At the DD-r2SCANH with spin-orbit coupling level, PbAs<sub>2</sub>O<sub>6</sub> [P-31m] shows an excess of the least direct gap over the band gap by DD-r2SCANH of 0.37 eV.